RuO2(110)/Na2Te(111) interface by r²SCAN+rVV10 → shortest distance across 2.17 Å, interface dipole 1.48 eV
ZrRu(110)/Ag2MoO4(110) interface by r²SCAN+rVV10 → shortest distance across 2.07 Å, interface dipole -0.27 eV
tetragonal PbTiO3(100)/AgCuS(110) interface, lattice match 2 by r²SCAN+rVV10 → shortest distance across 1.93 Å, interface dipole 0.0656 eV
P42/mnm TaO2(110) on P63mc CdS(11-20), fit 2 by r²SCAN+rVV10 → shortest distance across 2.27 Å, interface dipole -0.573 eV
Fm-3m Co2FeGa(110) on P4mm BaTiO3(110) by r²SCAN+rVV10 → shortest distance across 1.89 Å, interface dipole 1.01 eV
LaRu2(111)/SrCu2O2(100) interface by r²SCAN+rVV10 → shortest distance across 2.19 Å, interface dipole 0.31 eV
Nb6C5(11-1)/CsN3(101) interface by r²SCAN+rVV10 → shortest distance across 1.99 Å, interface dipole 1.81 eV
V(110)/CuPN2(110) interface by r²SCAN+rVV10 → shortest distance across 1.99 Å, interface dipole 0.29 eV
CuSe2(010)/Sm2O2S(01-11) interface by r²SCAN+rVV10 → shortest distance across 2.73 Å, interface dipole 0.20 eV
Ac(111)/BeSiN2(010) interface by r²SCAN+rVV10 → shortest distance across 2.44 Å, interface dipole -1.28 eV
I4/mmm In(110) on P63/mmc InSe(0001) by r²SCAN+rVV10 → shortest distance across 3.55 Å, interface dipole -0.272 eV
Zr2InN(0001)/LaNi2(111) interface by r²SCAN+rVV10 → shortest distance across 2.65 Å, contact potential 1.27 eV
MgSiAs2(001)/AlGaAs2(001) [zincblende (100)] interface, lattice match 3 by r²SCAN+rVV10 → shortest distance across 2.36 Å
Cu3TaTe4(110)/AlSb(110) interface by r²SCAN+rVV10 → shortest distance across 2.53 Å
ScAl3(100)/ScPtSb(100) interface by r²SCAN+rVV10 → shortest distance across 2.48 Å, interface dipole 0.25 eV
CoPt(001)/Ba3GeO(010) interface by r²SCAN+rVV10 → shortest distance across 3.14 Å, interface dipole 3.28 eV
NaHoS2(10-14)/Si(100) interface by r²SCAN+rVV10 → shortest distance across 2.27 Å
MgGeP2(001)/AlAs(100) interface, lattice match 2 by r²SCAN+rVV10 → shortest distance across 2.37 Å
V6Si5(110)/HfGeO4(103) interface by r²SCAN+rVV10 → shortest distance across 1.71 Å, interface dipole -0.641 eV
LaRu2(111)/TeO3(01-12) interface by r²SCAN+rVV10 → shortest distance across 2.10 Å, interface dipole -5.04 eV
Sn(110)/LaOBr(001) interface by r²SCAN+rVV10 → shortest distance across 3.69 Å, interface dipole -0.14 eV
rhombohedral BaTiO3(11-20)/SiO2(100) (P41212) interface by r²SCAN+rVV10 → shortest distance across 1.61 Å
Ag(111)/Sb2Te2Se(0001) interface by r²SCAN+rVV10 → shortest distance across 2.82 Å, interface dipole 0.41 eV
FePt(100)/hexagonal BN(0001) interface by r²SCAN+rVV10 → shortest distance across 2.54 Å, interface dipole 1.58 eV
P4/nmm TaMoN(001) on R3m GeTe(11-20) by r²SCAN+rVV10 → shortest distance across 2.68 Å, interface dipole -1.44 eV
ZrSi2(010)/LaSF(001) interface by r²SCAN+rVV10 → shortest distance across 2.52 Å
Al(111)/Al2Ge2O7(100) interface by r²SCAN+rVV10 → shortest distance across 1.73 Å, interface dipole -1.58 eV
Fm-3m Cu(111) on Pnma BaSi2O5(100) by r²SCAN+rVV10 → shortest distance across 2.35 Å, interface dipole 2.35 eV
Hf(10-10)/Ba2TiO4(010) interface by r²SCAN+rVV10 → shortest distance across 2.00 Å, interface dipole 3.40 eV
Pnma HfSi(110) on I-42m Ag2ZnSnS4(001) by r²SCAN+rVV10 → shortest distance across 2.15 Å, interface dipole -0.58 eV
VNi3(001)/cubic CdS(110) interface by r²SCAN+rVV10 → shortest distance across 2.14 Å, interface dipole 0.11 eV
Nb(110)/BaNiO3(11-20) interface by r²SCAN+rVV10 → shortest distance across 2.04 Å, interface dipole 0.37 eV